NaSc2I6 (P312) | r2SCAN+rVV10 | volume of the unit cell 330.6 Å³ | number of formula units Z 1
MoTi2 (I4/mmm, tetragonal) | r2SCAN+rVV10 | unit cell volume (6 atoms) 98.02 Å³
AgNbO3 (C2/m) | PET-OMat-S+D3(BJ) (machine-learned potential) | conventional cell volume 321.4 Å³ | number of atoms in the cell 20
Cu2BeGeS4 (C2, monoclinic) | PBEsol+U | unit cell volume 269.0 Å³ | number of atoms in the cell 16 | volume per atom 16.81 Å³
GaIn2Sc2N5 (R3m, rhombohedral) | PET-OMat-S+D3(BJ) (machine-learned potential) | cell volume V (hexagonal axes) 344.5 Å³ | number of atoms in the cell 30 | volume per atom 11.48 Å³
Fe5Pt4Pd (Pmmm) | EAM (force field) | volume of the unit cell 129.1 Å³ | number of atoms in the cell 10 | volume per atom 12.91 Å³
Al2InSb3 (P3m1, trigonal) | PET-OMAD-S (machine-learned potential) | volume of the conventional unit cell 185.0 Å³ | number of formula units Z 1
Ir | PW91 | volume of the unit cell 58.36 Å³ | number of atoms in the cell 4